formula, symmetry, method, result
Ba1 Ge1 Mg1 Se4, #11, r2SCAN+rVV10 shifted to the HSE06 gap, long-wavelength index of refraction 2.42; high-frequency relative permittivity 5.87; real refractive index (589 nm) 2.59; long-wavelength Δn 0.079; birefringence (λ = 589 nm) 0.058; direct-transition absorption onset at α = 1 × 10⁴ cm⁻¹ 2.42 eV
Cd1 Ce2 N2 Te2, #137, r2SCAN shifted to the HSE06 gap+SOC, long-wavelength index of refraction 3.35; high-frequency relative permittivity 11.2; real refractive index (589 nm) 3.79; long-wavelength Δn 0.151; birefringence (λ = 589 nm) 0.073; direct-transition absorption onset at α = 1 × 10⁴ cm⁻¹ 1.12 eV
Br3 Fe1 H4 N1, #1, r2SCAN+U+rVV10 shifted to the HSE06 gap, long-wavelength index of refraction 1.86; high-frequency relative permittivity 3.45; real refractive index (589 nm) 1.90; long-wavelength Δn 0.037; birefringence (λ = 589 nm) 0.045; V_d 26
Al1 Eu1 O6 Te1, #149, r2SCAN shifted to the HSE06 gap, long-wavelength index of refraction 1.84; high-frequency relative permittivity 3.40; real refractive index (589 nm) 1.89; long-wavelength Δn 0.025; birefringence (λ = 589 nm) 0.041; V_d 21
La1 O2 Te1 Y1, #107, r2SCAN shifted to the HSE06 gap, long-wavelength index of refraction 2.49; high-frequency relative permittivity 6.22; real refractive index (589 nm) 2.68; long-wavelength Δn 0.188; birefringence (λ = 589 nm) 0.284; direct-transition absorption onset at α = 1 × 10⁴ cm⁻¹ 3.04 eV
Cs2Pu3O8(SeO3)2, P-1, r2SCAN shifted to the HSE06 gap, long-wavelength index of refraction 1.87; high-frequency relative permittivity 3.49; real refractive index (589 nm) 1.94; long-wavelength Δn 0.098; birefringence (λ = 589 nm) 0.116; V_d 11
Ca1 Mn1 Nb1 O6 Sr1, #119, r2SCAN+U shifted to the HSE06 gap, long-wavelength index of refraction 2.12; high-frequency relative permittivity 4.48; real refractive index (589 nm) 2.19; long-wavelength Δn 0.117; birefringence (λ = 589 nm) 0.151; direct-transition absorption onset at α = 1 × 10⁴ cm⁻¹ 2.83 eV
Se8 V9, #1, r2SCAN shifted to the HSE06 gap, long-wavelength index of refraction 3.92; high-frequency relative permittivity 15.4; real refractive index (589 nm) 3.85; long-wavelength Δn 0.753; birefringence (λ = 589 nm) 0.263; direct-transition absorption onset at α = 1 × 10⁴ cm⁻¹ 0.96 eV